With PBEsol, quasi-harmonic to first order, at constant pressure, with the electrons' part, if any, we obtain for cubic LuNi2Pb (#225) an isobaric heat capacity Cp at 300 K (PBEsol) of 103.2 J/(mol K).

With PBEsol, quasi-harmonic to first order, at constant pressure, with the electrons' part, if any, we obtain for orthorhombic molybdenum nickel boride (Mo2NiB2) an isobaric heat capacity Cp at 300 K (PBEsol) of 98.5 J/(mol K).

With PBEsol, quasi-harmonic to first order, at constant pressure, with the electrons' part, if any, we obtain for hexagonal Zr5Sn3B (#193) an isobaric heat capacity Cp at 300 K (PBEsol) of 212.4 J/(mol K).

Calculations on PmInTe2 (R-3m) with PBEsol, quasi-harmonic to first order, at constant pressure yield an isobaric heat capacity Cp at 300 K (PBEsol) of 101.2 J/(mol K).

With PBEsol, quasi-harmonic to first order, at constant pressure, with the electrons' part, if any, we obtain for LiPd2Ga3 (P-3m1) an isobaric heat capacity Cp at 300 K (PBEsol) of 146.4 J/(mol K).

Calculations on cubic Nd3ThN4 (#221) with PBEsol, quasi-harmonic to first order, at constant pressure, with the electrons' part, if any yield an isobaric heat capacity Cp at 300 K (PBEsol) of 180.0 J/(mol K).

Calculations on rock-salt TbSe (Fm-3m) with PBEsol, quasi-harmonic to first order, at constant pressure, with the electrons' part, if any yield an isobaric heat capacity Cp at 300 K (PBEsol) of 49.8 J/(mol K).

With PBEsol, quasi-harmonic to first order, at constant pressure, with the electrons' part, if any, we obtain for hexagonal Zr3Nb2Si3B (#193) an isobaric heat capacity Cp at 300 K (PBEsol) of 197.1 J/(mol K).

Calculations on orthorhombic LaRhGeSi (#63) with PBEsol, quasi-harmonic to first order, at constant pressure yield an isobaric heat capacity Cp at 300 K (PBEsol) of 96.4 J/(mol K).

With PBEsol, quasi-harmonic to first order, at constant pressure, with the electrons' part, if any, we obtain for hexagonal NbBeB (#187) an isobaric heat capacity Cp at 300 K (PBEsol) of 48.9 J/(mol K).

With PBEsol, quasi-harmonic to first order, at constant pressure, with the electrons' part, if any, we obtain for orthorhombic BaB2C6 (#42) an isobaric heat capacity Cp at 300 K (PBEsol) of 103.5 J/(mol K).

Calculations on tetragonal MgHfN2 (#141) with PBEsol, quasi-harmonic to first order, at constant pressure yield an isobaric heat capacity Cp at 300 K (PBEsol) of 78.0 J/(mol K).

With PBEsol, quasi-harmonic to first order, at constant pressure, with the electrons' part, if any, we obtain for orthorhombic Sc3P (#62) an isobaric heat capacity Cp at 300 K (PBEsol) of 95.6 J/(mol K).

Calculations on Sr2Au3Ge5 (Ibam) with PBEsol, quasi-harmonic to first order, at constant pressure, with the electrons' part, if any yield an isobaric heat capacity Cp at 300 K (PBEsol) of 251 J/(mol K).

With PBEsol, quasi-harmonic to first order, at constant pressure, with the electrons' part, if any, we obtain for tetragonal YRh2Si2 (#139) an isobaric heat capacity Cp at 300 K (PBEsol) of 113.5 J/(mol K).

Calculations on hexagonal LuCo3B2 (#191) with PBEsol, quasi-harmonic to first order, at constant pressure, with the electrons' part, if any yield an isobaric heat capacity Cp at 300 K (PBEsol) of 127.2 J/(mol K).

With PBEsol, quasi-harmonic to first order, at constant pressure, we obtain for Y2CH2 (P-3m1) an isobaric heat capacity Cp at 300 K (PBEsol) of 81.0 J/(mol K).

With PBEsol, quasi-harmonic to first order, at constant pressure, with the electrons' part, if any, we obtain for cubic MgSc2S4 (magnesium scandium sulfide) (#227) an isobaric heat capacity Cp at 300 K (PBEsol) of 157.5 J/(mol K).

Calculations on orthorhombic LiZn2 (#65) with PBEsol, quasi-harmonic to first order, at constant pressure yield an isobaric heat capacity Cp at 300 K (PBEsol) of 71.7 J/(mol K).

With PBEsol, quasi-harmonic to first order, at constant pressure, with the electrons' part, if any, we obtain for hexagonal Zr5Ir3N (#193) an isobaric heat capacity Cp at 300 K (PBEsol) of 216.0 J/(mol K).

Calculations on monoclinic ScNb4GaSi3 (#4) with PBEsol, quasi-harmonic to first order, at constant pressure, with the electrons' part, if any yield an isobaric heat capacity Cp at 300 K (PBEsol) of 201.6 J/(mol K).

With PBEsol, quasi-harmonic to first order, at constant pressure, we obtain for rhombohedral Rh2Te3 (#148) an isobaric heat capacity Cp at 300 K (PBEsol) of 123.0 J/(mol K).

With PBEsol, quasi-harmonic to first order, at constant pressure, with the electrons' part, if any, we obtain for hexagonal LuIrBe (#194) an isobaric heat capacity Cp at 300 K (PBEsol) of 67.5 J/(mol K).

Calculations on cubic Laves phase ytterbium dialuminide (YbAl2) with PBEsol, quasi-harmonic to first order, at constant pressure yield an isobaric heat capacity Cp at 300 K (PBEsol) of 73.2 J/(mol K).

Calculations on orthorhombic Zr3P (#62) with PBEsol, quasi-harmonic to first order, at constant pressure, with the electrons' part, if any yield an isobaric heat capacity Cp at 300 K (PBEsol) of 95.2 J/(mol K).

Calculations on trigonal LiCo(CO3)2 (#163) with PBEsol, quasi-harmonic to first order, at constant pressure yield an isobaric heat capacity Cp at 300 K (PBEsol) of 152 J/(mol K).

Calculations on cubic TbTl7 (#225) with PBEsol, quasi-harmonic to first order, at constant pressure, with the electrons' part, if any yield an isobaric heat capacity Cp at 300 K (PBEsol) of 211.2 J/(mol K).

Calculations on cubic terbium dihydride (TbH2) with PBEsol, quasi-harmonic to first order, at constant pressure yield an isobaric heat capacity Cp at 300 K (PBEsol) of 34.8 J/(mol K).

With PBEsol, quasi-harmonic to first order, at constant pressure, we obtain for tetragonal CaLaAlO4 (#107) an isobaric heat capacity Cp at 300 K (PBEsol) of 141.4 J/(mol K).

Calculations on V2CrBC2 (Cmcm) with PBEsol, quasi-harmonic to first order, at constant pressure yield an isobaric heat capacity Cp at 300 K (PBEsol) of 103.8 J/(mol K).

With PBEsol, quasi-harmonic to first order, at constant pressure, with the electrons' part, if any, we obtain for tetragonal MgVFe4Si2 (#123) an isobaric heat capacity Cp at 300 K (PBEsol) of 176.8 J/(mol K).

With PBEsol, quasi-harmonic to first order, at constant pressure, we obtain for LaIr2Ge2 (P4/nmm) an isobaric heat capacity Cp at 300 K (PBEsol) of 122.5 J/(mol K).